Computed values

When InTa<sub>5</sub>Zr<sub>2</sub> [P4/mmm] is calculated with PBEsol, the atomic volume is 19.2 Å3/atom.

When Ge<sub>2</sub>OHBr [Cm] is calculated with r2SCAN+rVV10, the net magnetization is 0.00 Bohr magnetons per atom.